We ran r²SCAN on PtSi2O6 (C2/c) and found that its unit cell volume is 409.0 Å³ and its number of formula units Z is 4.
We ran r²SCAN on Rh4MgSc2Y (R-3m) and found that its conventional cell volume (hexagonal axes) is 406.1 Å³, its number of atoms in the cell is 24 and its volume per atom is 16.92 Å³.
We ran LDA on NbRu2IrO8 (Cmm2) and found that its cell volume V is 253.5 Å³ and its number of atoms in the cell is 24.
We ran PBE on BaSrPt2As2 (P-3m1) and found that its conventional cell volume is 154.5 Å³ and its number of formula units Z is 1.
We ran PET-MAD-S 1.6 (machine-learned potential) on Ag4RbFr3 (Pmmm) and found that its unit cell volume is 352.2 Å³ and its number of atoms in the cell is 8.
We ran r²SCAN on TiHf2TaSi4 (Pmmm) and found that its unit cell volume is 129.7 Å³ and its number of formula units Z is 1.
We ran PET-OMat-S (machine-learned potential) on HgCd2Se3 (P-4m2) and found that its unit-cell volume (12 atoms) is 362.5 Å³.
We ran r²SCAN on Al2SbP (P-4m2) and found that its unit-cell volume (4 atoms) is 98.68 Å³.